First-principles data

compound & space group & functional & formation energy [eV per atom] \\
\hline
Rh₃Pt₆B & No. 160 & DFT (r2SCAN) & -0.10 \\
CrMoO₆ & No. 85 & DFT-PBEsol & -1.75 \\
Sc2TcZn & P4/mmm & DFT (r2SCAN) & -0.33 \\
Li2Mg2HgCd5 & Amm2 & DFT (r2SCAN) & -0.19 \\